Within r2SCAN+rVV10, GaAsSeS3 (space group P1) is found to have a heat capacity at constant volume (50 K) of 42.6 J/(mol K), a heat capacity at constant volume (100 K) of 81.0 J/(mol K), a heat capacity at constant volume (200 K) of 120.0 J/(mol K), a heat capacity at constant volume (298 K) of 134.4 J/(mol K), a heat capacity at constant volume (600 K) of 145.8 J/(mol K) and a heat capacity at constant volume (1000 K) of 148.2 J/(mol K).

FeP4 (space group C2221) was studied in r2SCAN meta-GGA, where its heat capacity at constant volume (50 K) equals 5.0 J/(mol K), its heat capacity at constant volume (100 K) equals 31.0 J/(mol K), its heat capacity at constant volume (200 K) equals 78.5 J/(mol K), its heat capacity at constant volume (298 K) equals 99.5 J/(mol K), its heat capacity at constant volume (600 K) equals 117.5 J/(mol K) and its heat capacity at constant volume (1000 K) equals 122.0 J/(mol K).

KCdAs (space group P4/nmm) was studied in r2SCAN+rVV10, where its heat capacity at constant volume (50 K) equals 34.8 J/(mol K), its heat capacity at constant volume (100 K) equals 59.4 J/(mol K), its heat capacity at constant volume (200 K) equals 70.5 J/(mol K), its heat capacity at constant volume (298 K) equals 72.9 J/(mol K), its heat capacity at constant volume (600 K) equals 74.4 J/(mol K) and its heat capacity at constant volume (1000 K) equals 74.7 J/(mol K).

LaOI (space group P4/nmm) was studied in r2SCAN+rVV10, where its heat capacity at constant volume (50 K) equals 27.0 J/(mol K), its heat capacity at constant volume (100 K) equals 45.3 J/(mol K), its heat capacity at constant volume (200 K) equals 61.5 J/(mol K), its heat capacity at constant volume (298 K) equals 67.8 J/(mol K), its heat capacity at constant volume (600 K) equals 72.9 J/(mol K) and its heat capacity at constant volume (1000 K) equals 74.1 J/(mol K).

Within r2SCAN meta-GGA, AgP2 (space group P21/c) is found to have a heat capacity at constant volume (50 K) of 21.0 J/(mol K), a heat capacity at constant volume (100 K) of 38.1 J/(mol K), a heat capacity at constant volume (200 K) of 57.6 J/(mol K), a heat capacity at constant volume (298 K) of 65.7 J/(mol K), a heat capacity at constant volume (600 K) of 72.3 J/(mol K) and a heat capacity at constant volume (1000 K) of 73.8 J/(mol K). In experiments on it, the heat capacity is 72.6 J/(mol K) (298.15 K).

MgRu2O6 (space group P321) was studied in r2SCAN meta-GGA, where its heat capacity at constant volume (50 K) equals 9.9 J/(mol K), its heat capacity at constant volume (100 K) equals 45.0 J/(mol K), its heat capacity at constant volume (200 K) equals 120.6 J/(mol K), its heat capacity at constant volume (298 K) equals 162.9 J/(mol K), its heat capacity at constant volume (600 K) equals 206.1 J/(mol K) and its heat capacity at constant volume (1000 K) equals 217.8 J/(mol K).

Within r2SCAN+U, MgNiTi2O6 (space group R3) is found to have a heat capacity at constant volume (50 K) of 12 J/(mol K), a heat capacity at constant volume (100 K) of 56 J/(mol K), a heat capacity at constant volume (200 K) of 139 J/(mol K), a heat capacity at constant volume (298 K) of 184 J/(mol K), a heat capacity at constant volume (600 K) of 229 J/(mol K) and a heat capacity at constant volume (1000 K) of 242 J/(mol K).

RuPSe (space group P21/c) was studied in r2SCAN meta-GGA, where its heat capacity at constant volume (50 K) equals 7.5 J/(mol K), its heat capacity at constant volume (100 K) equals 30.0 J/(mol K), its heat capacity at constant volume (200 K) equals 56.4 J/(mol K), its heat capacity at constant volume (298 K) equals 65.4 J/(mol K), its heat capacity at constant volume (600 K) equals 72.3 J/(mol K) and its heat capacity at constant volume (1000 K) equals 73.8 J/(mol K).

Within r2SCAN meta-GGA, orthorhombic FeB4 is found to have a heat capacity at constant volume (50 K) of 2.0 J/(mol K), a heat capacity at constant volume (100 K) of 13.5 J/(mol K), a heat capacity at constant volume (200 K) of 46.5 J/(mol K), a heat capacity at constant volume (298 K) of 72.5 J/(mol K), a heat capacity at constant volume (600 K) of 106.5 J/(mol K) and a heat capacity at constant volume (1000 K) of 117.5 J/(mol K).

BiScIn2O6 (space group R3) was studied in r2SCAN meta-GGA, where its heat capacity at constant volume (50 K) equals 36 J/(mol K), its heat capacity at constant volume (100 K) equals 91 J/(mol K), its heat capacity at constant volume (200 K) equals 169 J/(mol K), its heat capacity at constant volume (298 K) equals 204 J/(mol K), its heat capacity at constant volume (600 K) equals 236 J/(mol K) and its heat capacity at constant volume (1000 K) equals 245 J/(mol K).

Ca(SCN)2 (space group C2/c) was studied in r2SCAN meta-GGA, where its heat capacity at constant volume (50 K) equals 33.6 J/(mol K), its heat capacity at constant volume (100 K) equals 74.2 J/(mol K), its heat capacity at constant volume (200 K) equals 110.6 J/(mol K), its heat capacity at constant volume (298 K) equals 128.8 J/(mol K), its heat capacity at constant volume (600 K) equals 151.2 J/(mol K) and its heat capacity at constant volume (1000 K) equals 162.4 J/(mol K).

Gd4GeO8 (space group Pnma) was studied in r2SCAN meta-GGA, where its heat capacity at constant volume (50 K) equals 49 J/(mol K), its heat capacity at constant volume (100 K) equals 120 J/(mol K), its heat capacity at constant volume (200 K) equals 212 J/(mol K), its heat capacity at constant volume (298 K) equals 259 J/(mol K), its heat capacity at constant volume (600 K) equals 304 J/(mol K) and its heat capacity at constant volume (1000 K) equals 316 J/(mol K).

Within r2SCAN+U, ScSnMoO6 (space group P42nm) is found to have a heat capacity at constant volume (50 K) of 17.1 J/(mol K), a heat capacity at constant volume (100 K) of 59.4 J/(mol K), a heat capacity at constant volume (200 K) of 129.6 J/(mol K), a heat capacity at constant volume (298 K) of 167.4 J/(mol K), a heat capacity at constant volume (600 K) of 207.0 J/(mol K) and a heat capacity at constant volume (1000 K) of 217.8 J/(mol K).

C15 ZrZn2 (space group Fd-3m) was studied in r2SCAN meta-GGA, where its heat capacity at constant volume (50 K) equals 21.3 J/(mol K), its heat capacity at constant volume (100 K) equals 51.3 J/(mol K), its heat capacity at constant volume (200 K) equals 67.5 J/(mol K), its heat capacity at constant volume (298 K) equals 71.4 J/(mol K), its heat capacity at constant volume (600 K) equals 74.1 J/(mol K) and its heat capacity at constant volume (1000 K) equals 74.4 J/(mol K).

ZrTeSeS (space group P21/m) was studied in r2SCAN+rVV10, where its heat capacity at constant volume (50 K) equals 31.2 J/(mol K), its heat capacity at constant volume (100 K) equals 63.2 J/(mol K), its heat capacity at constant volume (200 K) equals 87.2 J/(mol K), its heat capacity at constant volume (298 K) equals 93.6 J/(mol K), its heat capacity at constant volume (600 K) equals 98.0 J/(mol K) and its heat capacity at constant volume (1000 K) equals 99.2 J/(mol K).

Mg3HgO4 (space group Cmmm) was studied in r2SCAN meta-GGA, where its heat capacity at constant volume (50 K) equals 22.4 J/(mol K), its heat capacity at constant volume (100 K) equals 66.4 J/(mol K), its heat capacity at constant volume (200 K) equals 133.6 J/(mol K), its heat capacity at constant volume (298 K) equals 163.2 J/(mol K), its heat capacity at constant volume (600 K) equals 189.6 J/(mol K) and its heat capacity at constant volume (1000 K) equals 196.0 J/(mol K).

Within r2SCAN meta-GGA, X2-Lu2SiO5 (space group C2/c) is found to have a heat capacity at constant volume (50 K) of 26.4 J/(mol K), a heat capacity at constant volume (100 K) of 64.0 J/(mol K), a heat capacity at constant volume (200 K) of 114.4 J/(mol K), a heat capacity at constant volume (298 K) of 144.0 J/(mol K), a heat capacity at constant volume (600 K) of 180.0 J/(mol K) and a heat capacity at constant volume (1000 K) of 192.0 J/(mol K).

Hf2Se3S (space group Pmn21) was studied in r2SCAN+rVV10, where its heat capacity at constant volume (50 K) equals 48.0 J/(mol K), its heat capacity at constant volume (100 K) equals 97.8 J/(mol K), its heat capacity at constant volume (200 K) equals 132.6 J/(mol K), its heat capacity at constant volume (298 K) equals 141.6 J/(mol K), its heat capacity at constant volume (600 K) equals 147.6 J/(mol K) and its heat capacity at constant volume (1000 K) equals 148.8 J/(mol K).

Within r2SCAN meta-GGA, Sm3MnGaS7 (space group P63) is found to have a heat capacity at constant volume (50 K) of 76 J/(mol K), a heat capacity at constant volume (100 K) of 169 J/(mol K), a heat capacity at constant volume (200 K) of 251 J/(mol K), a heat capacity at constant volume (298 K) of 275 J/(mol K), a heat capacity at constant volume (600 K) of 293 J/(mol K) and a heat capacity at constant volume (1000 K) of 296 J/(mol K).

Within r2SCAN meta-GGA, Mg(HSeO3)2 (space group P21/c) is found to have a heat capacity at constant volume (50 K) of 35 J/(mol K), a heat capacity at constant volume (100 K) of 79 J/(mol K), a heat capacity at constant volume (200 K) of 140 J/(mol K), a heat capacity at constant volume (298 K) of 176 J/(mol K), a heat capacity at constant volume (600 K) of 227 J/(mol K) and a heat capacity at constant volume (1000 K) of 250 J/(mol K).

Within r2SCAN meta-GGA, Ca2BiInO6 (space group P21/c) is found to have a heat capacity at constant volume (50 K) of 34 J/(mol K), a heat capacity at constant volume (100 K) of 92 J/(mol K), a heat capacity at constant volume (200 K) of 168 J/(mol K), a heat capacity at constant volume (298 K) of 203 J/(mol K), a heat capacity at constant volume (600 K) of 236 J/(mol K) and a heat capacity at constant volume (1000 K) of 244 J/(mol K).

Within r2SCAN+rVV10, rocksalt SrPo is found to have a heat capacity at constant volume (50 K) of 31.4 J/(mol K), a heat capacity at constant volume (100 K) of 43.8 J/(mol K), a heat capacity at constant volume (200 K) of 48.2 J/(mol K), a heat capacity at constant volume (298 K) of 49.2 J/(mol K), a heat capacity at constant volume (600 K) of 49.6 J/(mol K) and a heat capacity at constant volume (1000 K) of 49.8 J/(mol K).

SrPdIrO6 (space group P-31c) was studied in r2SCAN meta-GGA, where its heat capacity at constant volume (50 K) equals 30.6 J/(mol K), its heat capacity at constant volume (100 K) equals 71.1 J/(mol K), its heat capacity at constant volume (200 K) equals 132.3 J/(mol K), its heat capacity at constant volume (298 K) equals 168.3 J/(mol K), its heat capacity at constant volume (600 K) equals 207.0 J/(mol K) and its heat capacity at constant volume (1000 K) equals 217.8 J/(mol K).

Within r2SCAN meta-GGA, Eu3GaO6 (space group Cmc21) is found to have a heat capacity at constant volume (50 K) of 37 J/(mol K), a heat capacity at constant volume (100 K) of 94 J/(mol K), a heat capacity at constant volume (200 K) of 169 J/(mol K), a heat capacity at constant volume (298 K) of 204 J/(mol K), a heat capacity at constant volume (600 K) of 236 J/(mol K) and a heat capacity at constant volume (1000 K) of 244 J/(mol K).

alpha-AgVO3 (space group C2/c) was studied in r2SCAN meta-GGA, where its heat capacity at constant volume (50 K) equals 31.0 J/(mol K), its heat capacity at constant volume (100 K) equals 54.5 J/(mol K), its heat capacity at constant volume (200 K) equals 81.5 J/(mol K), its heat capacity at constant volume (298 K) equals 96.5 J/(mol K), its heat capacity at constant volume (600 K) equals 114.5 J/(mol K) and its heat capacity at constant volume (1000 K) equals 120.5 J/(mol K).

Ag3SbS4 (space group Pmn21) was studied in r2SCAN meta-GGA, where its heat capacity at constant volume (50 K) equals 82.4 J/(mol K), its heat capacity at constant volume (100 K) equals 130.4 J/(mol K), its heat capacity at constant volume (200 K) equals 172.8 J/(mol K), its heat capacity at constant volume (298 K) equals 186.4 J/(mol K), its heat capacity at constant volume (600 K) equals 196.0 J/(mol K) and its heat capacity at constant volume (1000 K) equals 198.4 J/(mol K).

Within r2SCAN+U, La5Mo2O12 (space group P1) is found to have a heat capacity at constant volume (50 K) of 66 J/(mol K), a heat capacity at constant volume (100 K) of 175 J/(mol K), a heat capacity at constant volume (200 K) of 321 J/(mol K), a heat capacity at constant volume (298 K) of 388 J/(mol K), a heat capacity at constant volume (600 K) of 448 J/(mol K) and a heat capacity at constant volume (1000 K) of 464 J/(mol K).

Within r2SCAN+rVV10, Cd3TeS2 (space group Fdd2) is found to have a heat capacity at constant volume (50 K) of 61.2 J/(mol K), a heat capacity at constant volume (100 K) of 101.4 J/(mol K), a heat capacity at constant volume (200 K) of 132.6 J/(mol K), a heat capacity at constant volume (298 K) of 141.6 J/(mol K), a heat capacity at constant volume (600 K) of 147.6 J/(mol K) and a heat capacity at constant volume (1000 K) of 148.8 J/(mol K).

Ba2SrBi2 (space group Cmc21) was studied in r2SCAN+rVV10, where its heat capacity at constant volume (50 K) equals 86.0 J/(mol K), its heat capacity at constant volume (100 K) equals 112.0 J/(mol K), its heat capacity at constant volume (200 K) equals 121.5 J/(mol K), its heat capacity at constant volume (298 K) equals 123.0 J/(mol K), its heat capacity at constant volume (600 K) equals 124.5 J/(mol K) and its heat capacity at constant volume (1000 K) equals 124.5 J/(mol K).

Be3Mn4Ge3O12S (space group P-43n) was studied in r2SCAN+U, where its heat capacity at constant volume (50 K) equals 60 J/(mol K), its heat capacity at constant volume (100 K) equals 166 J/(mol K), its heat capacity at constant volume (200 K) equals 308 J/(mol K), its heat capacity at constant volume (298 K) equals 400 J/(mol K), its heat capacity at constant volume (600 K) equals 515 J/(mol K) and its heat capacity at constant volume (1000 K) equals 550 J/(mol K).

Sr2HfS4 (space group Pbam) was studied in r2SCAN+rVV10, where its heat capacity at constant volume (50 K) equals 46.2 J/(mol K), its heat capacity at constant volume (100 K) equals 102.2 J/(mol K), its heat capacity at constant volume (200 K) equals 148.4 J/(mol K), its heat capacity at constant volume (298 K) equals 161.7 J/(mol K), its heat capacity at constant volume (600 K) equals 171.5 J/(mol K) and its heat capacity at constant volume (1000 K) equals 173.6 J/(mol K).

Within r2SCAN meta-GGA, BaLa2CoS5 (space group I4/mcm) is found to have a heat capacity at constant volume (50 K) of 72.9 J/(mol K), a heat capacity at constant volume (100 K) of 144.0 J/(mol K), a heat capacity at constant volume (200 K) of 194.4 J/(mol K), a heat capacity at constant volume (298 K) of 209.7 J/(mol K), a heat capacity at constant volume (600 K) of 220.5 J/(mol K) and a heat capacity at constant volume (1000 K) of 223.2 J/(mol K).